{"compound": "Zr6C4P", "space_group": "Cmcm", "method": "r2SCAN", "abs. cross section per particle volume (small sphere in water, 400–700 nm) [μm²/μm³]": 14, "abs. cross section per particle volume (small sphere in water, 700–1350 nm) [μm²/μm³]": 6.3}
{"compound": "GaAtBr", "space_group": "P1", "method": "r2SCAN+rVV10", "DOS-weighted average of E − E_VBM over occupied Br 4p states [eV]": -2.54}
{"compound": "Ba2ScInS5", "space_group": "Cmc21", "system": "holes", "method": "r2SCAN+SOC", "absolute Seebeck coefficient S(T = 900 K) at doping level N = 1e+18 cm⁻³ [μV/K]": 759, "absolute Seebeck coefficient S(T = 900 K) at doping level N = 1e+19 cm⁻³ [μV/K]": 560, "absolute Seebeck coefficient S(T = 900 K) at doping level N = 1e+20 cm⁻³ [μV/K]": 364, "absolute Seebeck coefficient S(T = 900 K) at doping level N = 1e+21 cm⁻³ [μV/K]": 182}
{"compound": "TbAsO4", "space_group": "I41/amd", "system": "at 600 K", "method": "r2SCAN", "cubic force at classical thermal amplitudes (% of harmonic)": 20, "four-phonon scattering as a percentage of all scattering of heat-carrying phonons": 10, "coherence contribution to lattice thermal conductivity in percent": 8}
{"compound": "La2Ir2In", "space_group": "P4/mbm", "method": "r2SCAN", "CIELAB lightness L*": 80, "CIE 1976 a* coordinate": 1, "b* (CIELAB color)": 2, "CIELAB chroma C*": 2}
{"compound": "Cs2CrCl4", "space_group": "I4/mmm", "method": "r2SCAN", "remark": "the magnetic order is undecided", "net spin moment [μB/atom]": 0.57}
{"compound": "LaInZnTe3", "space_group": "P21/m", "method": "PBEsol", "bulk elastic modulus [GPa]": 24}
{"compound": "Ag3NbTe2Se2", "space_group": "Cmm2", "method": "r2SCAN+rVV10", "stiffness coefficient c11 [GPa]": 42.9, "stiffness coefficient c12 [GPa]": 21.1, "stiffness coefficient c13 [GPa]": 11.8, "stiffness coefficient c22 [GPa]": 41.2, "stiffness coefficient c23 [GPa]": 12.0, "stiffness coefficient c33 [GPa]": 47.9}
{"compound": "Mg2NbN3", "space_group": "C2/m", "method": "HSE06", "calculated smallest direct gap [eV]": 2.17, "calculated SOC-corrected band gap [eV]": 1.76}
{"compound": "YBiO3", "space_group": "R3c", "method": "r2SCAN", "NN Bi–O separation [Å]": 2.22, "NN Y–O separation [Å]": 2.22}
{"compound": "ErFe3N4", "space_group": "P3121", "method": "r2SCAN", "remark": "4f moments left out; the magnetic order is undecided", "net spin moment [μB/atom]": 0.21}
{"compound": "ZnSc2GeO6", "space_group": "R3", "method": "r2SCAN", "effective mass of conduction electrons within the a–b plane [m0]": 0.58, "conduction-band effective mass along c [m0]": 0.47}
{"compound": "tetragonal SrHfO3", "system": "copper substitutional on hafnium, 1 in every 6 substituted", "method": "PBEsol", "remark": "doubtful", "total spin magnetic moment of the cell [μ_B]": 0.104, "maximum spin magnetic moment on a single atom [μ_B]": 0.050}
{"compound": "Hf2SnS3Se3", "space_group": "R3", "method": "rVV10", "V/N [Å³ per atom]": 25.1}
{"compound": "Rb2PtCr2Se4", "space_group": "Fmmm", "method": "a test of r2SCAN+rVV10's magnetic order (no splitting calculated)", "remark": "not an altermagnet", "mean AM spin splitting at the HSE06 level [eV]": 0.000}
{"compound": "LiBaDyTe3", "space_group": "Cmcm", "method": "r2SCAN+rVV10 shifted to the HSE06 gap", "refractive index at 589 nm for light polarized along a": 3.20, "refractive index n along [010] at λ = 589 nm": 2.89, "n_c(589 nm)": 2.93}
{"compound": "CrHfF6", "space_group": "I4/mmm", "method": "r2SCAN+U", "net spin moment [μB/atom]": 0.00}
{"compound": "CaMnSiO4", "space_group": "Cmcm", "method": "HSE06", "calculated smallest direct gap [eV]": 4.79}
{"compound": "LaInO3", "space_group": "P63cm", "method": "r2SCAN", "maximum phonon frequency [cm-1]": 633, "highest Γ-point LO phonon wavenumber [cm-1]": 633, "mean phonon frequency [cm-1]": 287, "Debye temperature from the first moment of the phonon density of states [K]": 551, "maximum phonon gap [cm-1]": 0, "E_ZPE [meV per atom]": 53.4}
{"compound": "glassy Si9Se91 (at.%)", "method": "r2SCAN+rVV10", "remark": "a learned potential made the glass", "mass density (ρ) [g cm⁻³]": 4.001, "Young's modulus E [GPa]": 12.152, "mean number of nearest neighbours": 2.173, "average bond length d_avg [Å]": 2.339, "formation energy per atom (E_form) [eV atom⁻¹]": -0.037}
{"compound": "Pa-3 SrN2O6(110) on I-42d CuGaSe2(110)", "method": "r2SCAN+rVV10", "work of separation W_sep [J m-2]": 0.289, "minimum interfacial distance [Å]": 2.15, "interface dipole [eV]": -0.662}
{"compound": "BaPd2Si", "space_group": "R-3m", "system": "in the unit cell of BaPd2Ga", "method": "HSEsol", "calculated band gap [eV]": 0.00}
{"compound": "Hf3ZrN", "space_group": "Immm", "method": "r2SCAN", "abs. cross section per particle volume (small sphere in water, 400–700 nm) [μm²/μm³]": 18, "abs. cross section per particle volume (small sphere in water, 700–1350 nm) [μm²/μm³]": 5.3}
{"compound": "K3PoF", "space_group": "Pm-3m", "method": "HSE06", "calculated band gap [eV]": 2.74}